Simulation summary

Ag2 Cu2 La1 Lu1 Zn6 (Imm2, #44) / r2SCAN / volume of the conventional unit cell 413.3 Å³ / number of formula units Z 2 / volume per atom 17.22 Å³